First-principles data

[rVV10] ordered Hf₀.₂₅Zr₀.₇₅Au₂ (space group Immm, orthorhombic): density of states within about 0.4 eV of the Fermi energy = 0.515 states/eV per atom
[vdW-DF3-opt2] Ta2MoWSi2C6 (space group Cm), -1.2% biaxial strain in the (001) plane: density of states within about 0.4 eV of the Fermi energy = 0.422 states/eV per atom
[LAK] WSiO₄ (space group Pmm2, orthorhombic), Pmm2 order with 40% unlike pairs: density of states within about 0.4 eV of the Fermi energy = 0.218 states/eV per atom
[LDA] Ag₂Cu₅Al₅ (space group P3m1, trigonal), neutral Cu-on-Al antisite defect (site 5 of 5), 48-atom cell: density of states within about 0.4 eV of the Fermi energy = 0.314 states/eV per atom
[HSE06] Ba₂IrO₄ (space group I4/mmm, tetragonal), Cs incorporated on the Ba sublattice, 10% Cs: density of states within about 0.4 eV of the Fermi energy = 0.349 states/eV per atom
[PBEsol] Rh2AlGa (space group R-3m), 2 + 2 superlattice: density of states within about 0.4 eV of the Fermi energy = 0.409 states/eV per atom
[HISS] SrIrGe₂ (space group C2/c, monoclinic), Na incorporated on the Sr sublattice, 1 in 8: density of states within about 0.4 eV of the Fermi energy = 0.354 states/eV per atom
[rev-vdW-DF2] Ca2IrAgN (space group P4/mmm): density of states within about 0.4 eV of the Fermi energy = 0.386 states/eV per atom